{"formula": "Sc₃Cu₂Ga", "sg": "P3̄m1", "xc": "r2SCAN meta-GGA", "permittivity at 633 nm (ε1)": 1.3, "permittivity at 633 nm (ε2)": 13}
{"formula": "alpha-SrGe(PO₄)₂", "case": "n-type conduction", "xc": "r2SCAN + spin-orbit coupling", "Seebeck coefficient at 600 K (doping 1e+18 per cm³) [μV/K]": -539, "Seebeck coefficient at 600 K (doping 1e+19 per cm³) [μV/K]": -343, "Seebeck coefficient at 600 K (doping 1e+20 per cm³) [μV/K]": -167, "Seebeck coefficient at 600 K (doping 1e+21 per cm³) [μV/K]": -84}
{"formula": "Ti3MoSi4", "sg": "Pm", "case": "-3% biaxial strain in the (001) plane", "xc": "SevenNet-l3i5 (machine-learned potential)", "energy relative to the unstrained cell [meV/atom]": 18.71, "mean in-plane stress, positive in tension [GPa]": -6.857}
{"formula": "LaMnNi2", "sg": "R-3m", "xc": "r2SCAN meta-GGA", "volume [Å³/atom]": 18.4}
{"formula": "CsRbZn₂Bi₂", "sg": "P4mm", "xc": "HSE06 hybrid DFT", "energy of formation [eV/atom]": -0.32}
{"formula": "MgAl2Te3Se", "sg": "P1", "xc": "r2SCAN+rVV10", "distance to the next valence band [eV]": 0.01}
{"formula": "Nb₂PdSe₆", "sg": "C2/m", "xc": "r2SCAN+rVV10", "shear modulus [GPa]": 22.0, "Young's modulus [GPa]": 56.0, "Poisson ratio": 0.28, "density [g/cm³]": 6.36, "hydrostatic bulk modulus [GPa]": 33.6, "universal anisotropy index": 3.6}
{"formula": "fergusonite GdNbO₄(010) with a cubic GaP(110) overlayer", "xc": "r2SCAN+rVV10 with HSE06 band edges", "remark": "4f levels left out", "valence offset (film less substrate) [eV]": 3.36, "conduction offset (film less substrate) [eV]": 0.39}
{"formula": "amorphous Sn53Zn22Si15In10 oxide", "xc": "r2SCAN+rVV10", "remark": "a learned potential made the glass", "harmonic heat capacity (500 K) [J/(g K)]": 0.496, "harmonic heat capacity (600 K) [J/(g K)]": 0.514}
{"formula": "GaCr₂VO₆", "sg": "R3", "xc": "r2SCAN+U", "bulk modulus [GPa]": 233}
{"formula": "LiOH·H2O", "sg": "C2/m", "xc": "r2SCAN+rVV10", "elastic constant (C11) [GPa]": 55.3, "elastic constant (C12) [GPa]": 32.9, "elastic constant (C13) [GPa]": 24.6, "elastic constant (C22) [GPa]": 78.7, "elastic constant (C23) [GPa]": 33.6, "elastic constant (C33) [GPa]": 56.8}
{"formula": "YSc₄Zr", "sg": "Amm2", "xc": "r2SCAN meta-GGA", "states at the Fermi level per eV per atom of its element (Y 4d)": 0.89, "states at the Fermi level per eV per atom of its element (Sc 3d)": 1.00, "states at the Fermi level per eV per atom of its element (Zr 4d)": 1.11}
{"formula": "NaZnCrCl₆", "sg": "P3̄1c", "xc": "r2SCAN+U", "mean Bader basin volume (Na) [Å³]": 9.6, "mean Bader basin volume (Zn) [Å³]": 10.3, "mean Bader basin volume (Cr) [Å³]": 9.1, "mean Bader basin volume (Cl) [Å³]": 29.2}
{"formula": "Y₄BiPTe₂", "sg": "P2/m", "xc": "r2SCAN+rVV10", "band centre from the Fermi level (filled shells, P 3p) [eV]": -3.42, "electrons per atom (filled shells, Te 5s)": 1.6, "band centre from the Fermi level (filled shells, Te 5s) [eV]": -12.43, "electrons per atom (filled shells, Te 5p)": 4.6, "band centre from the Fermi level (filled shells, Te 5p) [eV]": -4.09}
{"formula": "Mn₃IrTe₈", "sg": "R3̄m", "xc": "HSE06 hybrid DFT", "calculated band gap [eV]": 0.00}
{"formula": "Hf5CN4", "sg": "I4/mmm", "case": "(001) surface, 11.3 Å film", "xc": "HSE06 hybrid DFT", "density of states within about 0.2 eV of the Fermi level [states/eV per atom]": 0.278}
{"formula": "(112) HfFeGa₅ surface", "sg": "P4/mmm", "case": "2 Ga termination above HfFeGa", "xc": "r2SCAN meta-GGA", "moment within spheres of topmost atoms (Fe) [μB]": 2.41}
{"formula": "(101̄1) Zr₅Pt₃ surface", "sg": "P6₃/mcm", "case": "ZrPt termination above Zr and, on the other side, Zr termination above Pt", "xc": "r2SCAN meta-GGA", "mean surface energy [J/m²]": 1.86, "mean tensile surface stress averaged over directions [N/m]": 1.4}
{"formula": "KLuMgTe₃", "sg": "Cmcm", "xc": "r2SCAN+rVV10", "mean Bader basin volume (K) [Å³]": 22.9, "mean Bader basin volume (Lu) [Å³]": 16.1, "mean Bader basin volume (Mg) [Å³]": 6.8, "mean Bader basin volume (Te) [Å³]": 50.7}
{"formula": "A15 Nb₃Te(110) on top of cubic ScNiSb(110)", "xc": "r2SCAN+rVV10", "remark": "this method failed a lab check: work of separation", "work of separation [J/m²]": 3.17}
{"formula": "Ag2IrF8", "sg": "C2/m", "xc": "r2SCAN+rVV10", "mean Bader charge (Ag) [e]": 1.13, "mean Bader charge (Ir) [e]": 2.45, "mean Bader charge (F) [e]": -0.59}
{"formula": "Rh₂ZrAl", "sg": "I4/mmm", "xc": "r2SCAN meta-GGA", "absorption of a small sphere in water (400 to 700 nm) [μm²/μm³]": 13, "absorption of a small sphere in water (700 to 1350 nm) [μm²/μm³]": 4.6}
{"formula": "Si-B-O glass (cation ratio Si:B = 92:8)", "xc": "r2SCAN+rVV10", "remark": "a learned potential made the glass; the cells have voids", "harmonic heat capacity (500 K) [J/(g K)]": 0.982, "harmonic heat capacity (600 K) [J/(g K)]": 1.05}
{"formula": "RbPaGeO5", "sg": "C2/c", "xc": "r2SCAN shifted to the HSE06 gap + spin-orbit coupling", "refractive index at 589 nm (at 14° from a)": 1.78, "refractive index at 589 nm (along b)": 1.81, "refractive index at 589 nm (at 12° from c)": 1.84}